Computed values

Q: What does r2SCAN give for Sr(BH4)2 in Pbcn, #60?
A: The K/G is 3.18, the longitudinal elastic wave velocity (v_l) is 4.39 km s⁻¹, the transverse acoustic velocity is 2.07 km s⁻¹, the mean sound speed is 2.33 km s⁻¹, the Debye temperature (Θ_D) is 320 K and the minimum phonon thermal conductivity is 1.0 W/m·K.

Q: What does r²SCAN+rVV10 give for MnAs4S7 in C2/m, #12?
A: The K/G is 1.54, the longitudinal elastic wave velocity (v_l) is 4.17 km s⁻¹, the transverse acoustic velocity is 2.46 km s⁻¹, the mean sound speed is 2.72 km s⁻¹, the Debye temperature (Θ_D) is 294 K and the minimum phonon thermal conductivity is 0.67 W/m·K.

Q: What does r2SCAN give for Ti4GaSnC2 in P-6m2 (remark: metallic, and in good metals electrons carry most of the heat)?
A: The K/G is 1.33, the longitudinal elastic wave velocity (v_l) is 7.12 km s⁻¹, the transverse acoustic velocity is 4.36 km s⁻¹, the mean sound speed is 4.82 km s⁻¹, the Debye temperature (Θ_D) is 592 K and the minimum phonon thermal conductivity is 1.5 W/m·K.

Q: What does r2SCAN give for PdF2 in Pbca?
A: The K/G is 2.85, the longitudinal elastic wave velocity (v_l) is 2.94 km s⁻¹, the transverse acoustic velocity is 1.44 km s⁻¹, the mean sound speed is 1.61 km s⁻¹, the Debye temperature (Θ_D) is 199 K and the minimum phonon thermal conductivity is 0.56 W/m·K.

Q: What does r2SCAN give for TiNi4Ge in C2/m (remark: metallic, and in good metals electrons carry most of the heat)?
A: The K/G is 3.26, the longitudinal elastic wave velocity (v_l) is 5.80 km s⁻¹, the transverse acoustic velocity is 2.71 km s⁻¹, the mean sound speed is 3.05 km s⁻¹, the Debye temperature (Θ_D) is 400 K and the minimum phonon thermal conductivity is 1.2 W/m·K.

Task: estimate the r²SCAN+rVV10 result for Tl5Te2Br in I4/mcm, #140.
Answer: K/G 1.95, longitudinal elastic wave velocity (v_l) 2.23 km s⁻¹, transverse acoustic velocity 1.23 km s⁻¹, mean sound speed 1.37 km s⁻¹, Debye temperature (Θ_D) 128 K and minimum phonon thermal conductivity 0.26 W/m·K

Task: estimate the r2SCAN result for the scandium magnesium indium carbide Sc2MgInC in P4/mmm, #123 (remark: metallic, and in good metals electrons carry most of the heat).
Answer: K/G 1.37, longitudinal elastic wave velocity (v_l) 6.44 km s⁻¹, transverse acoustic velocity 3.92 km s⁻¹, mean sound speed 4.33 km s⁻¹, Debye temperature (Θ_D) 489 K and minimum phonon thermal conductivity 1.1 W/m·K

Q: What does r2SCAN give for intermetallic ZrCuIn in Cmcm, #63 (remark: metallic, and in good metals electrons carry most of the heat)?
A: The K/G is 2.26, the longitudinal elastic wave velocity (v_l) is 4.75 km s⁻¹, the transverse acoustic velocity is 2.50 km s⁻¹, the mean sound speed is 2.80 km s⁻¹, the Debye temperature (Θ_D) is 317 K and the minimum phonon thermal conductivity is 0.78 W/m·K.

Q: What does r2SCAN give for intermetallic Gd5Pt2In4 in Pbam, #55 (remark: metallic, and in good metals electrons carry most of the heat)?
A: The K/G is 2.03, the longitudinal elastic wave velocity (v_l) is 3.49 km s⁻¹, the transverse acoustic velocity is 1.91 km s⁻¹, the mean sound speed is 2.13 km s⁻¹, the Debye temperature (Θ_D) is 217 K and the minimum phonon thermal conductivity is 0.48 W/m·K.

Q: What does r2SCAN give for the cobalt titanium sulfide CoTi2S4 in C2/m, #12?
A: The K/G is 1.37, the longitudinal elastic wave velocity (v_l) is 6.30 km s⁻¹, the transverse acoustic velocity is 3.83 km s⁻¹, the mean sound speed is 4.23 km s⁻¹, the Debye temperature (Θ_D) is 497 K and the minimum phonon thermal conductivity is 1.2 W/m·K.

Task: estimate the r²SCAN+rVV10 result for C2H7GdO8S in P-1.
Answer: K/G 2.15, longitudinal elastic wave velocity (v_l) 5.07 km s⁻¹, transverse acoustic velocity 2.72 km s⁻¹, mean sound speed 3.03 km s⁻¹, Debye temperature (Θ_D) 434 K and minimum phonon thermal conductivity 1.3 W/m·K

Q: What does r²SCAN+rVV10 give for the barium lanthanum telluride Ba3LaTe4 in Cmmm, #65 (remark: metallic, and in good metals electrons carry most of the heat)?
A: The K/G is 1.81, the longitudinal elastic wave velocity (v_l) is 3.49 km s⁻¹, the transverse acoustic velocity is 1.97 km s⁻¹, the mean sound speed is 2.19 km s⁻¹, the Debye temperature (Θ_D) is 190 K and the minimum phonon thermal conductivity is 0.35 W/m·K.